Simulation summary

With DFT-PBEsol, we obtain for Hf2Nb2CN2 [Imm2] a cell volume (14 atoms) of 176.5 Å³.

Calculations on FeNiB2 [Pmn21] with MACE-MPA-0 (machine-learned potential) yield a volume of the unit cell (Z = 2) of 63.29 Å³ and a volume per atom of 7.911 Å³.

Calculations on K2AgPu3O12 [R-3m] with r2SCAN+U yield a conventional cell volume (hexagonal axes) of 862.4 Å³ and a number of atoms in the cell of 54.

With rVV10, we obtain for Zn2SiGeSe6 [R3] a cell volume V (hexagonal axes) of 692.7 Å³ and a number of formula units Z of 3.

With PBE+D3(BJ), we obtain for tungsten triselenide [Pm-3m] a unit-cell volume of 118.2 Å³, a number of atoms in the cell of 4 and a volume per atom of 29.55 Å³.

With DFT-PBEsol, we obtain for Pt6Ni5Si [Cmmm] a volume of the unit cell (Z = 2) of 309.3 Å³.

Calculations on MgGa2Te4 [I-4] with rev-vdW-DF2 yield a conventional cell volume (14 atoms) of 452.9 Å³.

With DFT-HSE06, we obtain for Ni3AgInBi [P-6m2] a unit cell volume (Z = 1) of 96.77 Å³.

Calculations on Cd2Hg2STe3 [P3m1] with PET-MAD-S 1.6 (machine-learned potential) yield a unit cell volume of 263.4 Å³ and a number of atoms in the cell of 8.

Calculations on Sc2Rh3Pd3 [Pmmm] with DFT-r2SCAN yield a unit-cell volume (Z = 1) of 121.8 Å³.

Calculations on Pd2NiPtGe4 [Pm] with SevenNet-0 (machine-learned potential) yield a volume of the conventional unit cell of 126.9 Å³ and a number of atoms in the cell of 8.

Calculations on Pt3Zn3Sb2 [Pmm2] with PET-OMat-S (machine-learned potential) yield a unit cell volume (Z = 1) of 142.0 Å³.

Calculations on PdNiSn4 [R-3m] with DFT-HSE06 yield a volume of the unit cell (hexagonal axes, 18 atoms) of 383.1 Å³.

Calculations on Fe2Co3Ni3 [P4mm] with DFT-PBEsol yield a unit cell volume (8 atoms) of 84.67 Å³.

With PET-OMat-S (machine-learned potential), we obtain for YScN2 [I41/amd] a cell volume of 210.9 Å³ and a number of formula units Z of 4.

With DFT-r2SCAN, we obtain for YMg4Pt5 [P4/mmm] a volume of the conventional unit cell (Z = 1) of 167.6 Å³.

Calculations on SrZrO3 [Pnma] with DFT-PBEsol yield a cell volume V of 273.2 Å³ and a number of formula units Z of 4.

With DFT-PBEsol, we obtain for CsRb3Pt2H4 [Amm2] a cell volume (20 atoms) of 462.3 Å³ and a volume per atom of 23.12 Å³.

With DFT-PBEsol, we obtain for Sc3TiCo16Au4 [P-43m] a unit cell volume (24 atoms) of 306.1 Å³.

Calculations on Si11As4 [C2/m] with DFT-r2SCAN yield a unit cell volume of 1314 Å³ and a number of atoms in the cell of 60.

Calculations on SnSiS [P4/nmm] with DFT-r2SCAN yield a volume of the unit cell of 126.3 Å³ and a number of formula units Z of 2.

Calculations on MgBeSe2 [I-42d] with r2SCAN+rVV10 yield a cell volume V (Z = 4) of 338.2 Å³.

Calculations on Ba3WS6 [Fm-3m] with DFT-PBE yield a unit cell volume of 1182 Å³ and a number of atoms in the cell of 40.

Calculations on rock-salt SrO [Fm-3m] with DFT-PBEsol yield a unit cell volume of 135.2 Å³, a number of atoms in the cell of 8 and a volume per atom of 16.90 Å³.

With MACE-MPA-0 (machine-learned potential), we obtain for Ti6Bi2P [P-62m] a volume of the unit cell of 162.2 Å³, a number of formula units Z of 1 and a volume per atom of 18.02 Å³.

Calculations on SnSi2 [P3m1] with PET-OMAD-S (machine-learned potential) yield a volume of the conventional unit cell (Z = 4) of 293.2 Å³ and a volume per atom of 24.43 Å³.

With DFT-r2SCAN, we obtain for YScPdAu [Amm2] a cell volume V (8 atoms) of 170.1 Å³.

With DFT-PBE, we obtain for Ge5Sn [I-4m2] a unit-cell volume (12 atoms) of 312.1 Å³.

With DFT-r2SCAN, we obtain for InHf4N3 [P63/mmc] a unit-cell volume of 226.1 Å³ and a number of formula units Z of 2.

Calculations on TiMnRh2 [P4/mmm] with PET-OMat-S (machine-learned potential) (remark: not the ground state) yield a cell volume V of 57.57 Å³, a number of atoms in the cell of 4 and a volume per atom of 14.39 Å³.

With HISS, we obtain for MgHf2C [R3m] a cell volume V (hexagonal axes) of 219.1 Å³ and a number of atoms in the cell of 12.

With DFT-HSE06, we obtain for TiNbRu3Ga [Amm2] a cell volume (12 atoms) of 173.0 Å³ and a volume per atom of 14.42 Å³.